At the r²SCAN level, kesterite Cu₂BeSnSe₄ shows a net spin moment of 0.0 Bohr magnetons per atom.
At the HSE06 level, Ba₂UNpO₆ (space group P-1) shows a computed E_g^dir of 2.00 eV.
At the HSE06 level, the (001) surface of La3AlCrS7 (space group P21) (ending in S over S and La, from the bulk band edges) shows a surface IP of 5.4 eV.
At the r²SCAN level, SrIrO₃ (space group C2/c) shows a ΔH_f of -1.8 eV/atom.
At the r²SCAN level, Ag₂CuInS₄ (space group I-4) shows an average self-force constant of Ag of 65 N/m, an average self-force constant of Cu of 99 N/m, an average self-force constant of In of 138 N/m and an average self-force constant of S of 121 N/m.
At the r²SCAN level, Rb₂AgGaF₆ (space group Fm-3m) shows an electric field gradient V_zz at Rb of 0.00 ×10²¹ V/m², an electric field gradient V_zz at Ag of 0.00 ×10²¹ V/m², an electric field gradient V_zz at Ga of 0.00 ×10²¹ V/m², an electric field gradient V_zz at F of 10.1 ×10²¹ V/m² and a F-site field-gradient asymmetry parameter of 0.00.
At the r²SCAN+U+rVV10 level, C₁₂H₂₄Ca₂CoN₆O₂₄ (space group P-1) shows a Ca–O nearest-neighbor distance of 2.33 Å.
At the PBEsol level, CdZn₂In₂O₆ (space group R3m) (+3% biaxial strain in the (11-20) plane) shows a lowest zone-center optical phonon frequency (negative if imaginary) of 43.19 1/cm.